r2SCAN gives BaY2Si3O10 in P2_1/m, No. 11 a static εr of 10. r2SCAN+U and HSE06 predicts that Mg14ZnFeO16 in Pmmm has a static εr of 11. PBEsol predicts that La6MoO12 in R-3 has a static εr of 30. r2SCAN predicts that BiSc(BO3)2 in R-3, No. 148 has a static εr of 20. r2SCAN+D3(BJ)-ATM predicts that BaSrCaF6 in Imm2, No. 44 has a static εr of 8. PBEsol gives Ga2CuAgO4 in P-6m2 (remark: doubtful) a static εr of 11. r2SCAN and r2SCAN+rVV10 gives AgBO2 in C2/c a static εr of 7. r2SCAN and r2SCAN+rVV10 gives Ga2Te2Se in Cc, No. 9 a static εr of 13. PBEsol+U predicts that VMo3Se8 in P-6m2, No. 187 has a static εr of 17. r2SCAN and r2SCAN+rVV10 gives ordered AuSe0.5S0.5 in Cm, No. 8 a static εr of 13. r2SCAN predicts that RbSm3F10 in Fm-3m has a static εr of 9. r2SCANh predicts that Ho3GaO6 in Cmc2_1, No. 36 has a static εr of 13.